Compound, Symmetry, Method, Permittivity at 633 nm (ε1), Permittivity at 633 nm (ε2)
MnPt, P4/mmm, r2SCAN, 6.3, 58